Simulation summary

Crystal	Space group	Method	Result
Mo-Ru-Al compound MoRu₃Al₂	P4/mmm, No. 123	PBEsol	unit cell volume 81.60 Å³; number of atoms in the cell 6
Pb₂SnSTe₂	P3m1, No. 156	LDA	conventional cell volume 173.0 Å³; number of formula units Z 1